Task: estimate the RPBE result for Ni₃Ga₇ in Im-3m (compare: structure).
Answer: electronic band gap from the Hammer–Hansen–Nørskov (RPBE) functional 0.00 eV